crystal, symmetry, theory, result
tetragonal InSc8, I4/mmm, LDA, cell volume V 400.8 Å³; number of formula units Z 2
orthorhombic ordered InP0.8As0.2, Imm2, GGA-PBE, cell volume V (20 atoms) 537.5 Å³